chalcopyrite CuGaTe2 (I-42d), holes | HSE06 + spin-orbit coupling | thermopower at room temperature for a doping level of 1e+18 cm⁻³: 420 μV K⁻¹ | thermopower at room temperature for a doping level of 1e+19 cm⁻³: 231 μV K⁻¹ | thermopower at room temperature for a doping level of 1e+20 cm⁻³: 86 μV K⁻¹ | thermopower at room temperature for a doping level of 1e+21 cm⁻³: 28 μV K⁻¹
VCr4Ir5 (P4/mmm, no. 123) | r²SCAN + spin-orbit coupling | V orbital moment for magnetization along the a axis: -0.007 μB